DFT results

Compound; Space group; Functional; Remark; Result
VCr2B4; #71; r²SCAN; -; "unit cell volume (14 atoms) 112.3 Å³; volume per atom 8.023 Å³"
Ti3W; Amm2; PET-OMat-S (machine-learned potential); -; unit cell volume (8 atoms) 134.0 Å³
C18H12Br4; P-1; HSE06+D3(BJ); doubtful: the cell isn't fully relaxed; "unit cell volume (34 atoms) 430.3 Å³; volume per atom 12.66 Å³"
FeIr7; #225; mBEEF; not the ground state; "unit cell volume 432.0 Å³; number of atoms in the cell 32"
Ni4BeZn3; #123; r²SCAN; -; "unit cell volume 86.80 Å³; number of formula units Z 1"
Ni2AgAl3; #65; r2SCAN+rVV10; -; unit cell volume (Z = 2) 156.5 Å³
CdZnGe2O6; #146; MACE-MPA-0 (machine-learned potential); -; "unit cell volume (hexagonal axes) 352.4 Å³; number of formula units Z 3"
MgBeH4; #20; r2SCANh; -; "unit cell volume 247.9 Å³; number of atoms in the cell 24; volume per atom 10.33 Å³"
YClBr2; #12; rVV10; -; "unit cell volume (Z = 4) 533.3 Å³; volume per atom 33.33 Å³"
YRuO4(O2)Cl; #2; r2SCAN+rVV10; -; "unit cell volume (18 atoms) 294.7 Å³; volume per atom 16.37 Å³"
AgNi5; Pmmm; MACE-MPA-0 (machine-learned potential); -; "unit cell volume 72.70 Å³; number of atoms in the cell 6"
AlNbAs2Cl2; #10; rev-vdW-DF2; -; unit cell volume (Z = 1) 126.9 Å³
TlMnOSe; #129; GGA-PBEsol; -; "unit cell volume 165.4 Å³; number of atoms in the cell 8"
Li5CoN3; #12; r²SCAN; -; unit cell volume (36 atoms) 326.2 Å³
AuNi3Sn4; #51; r²SCAN; -; unit cell volume (Z = 2) 294.8 Å³
Ti4MoRh3; P4/mmm; r2SCAN-L; -; unit cell volume (8 atoms) 121.1 Å³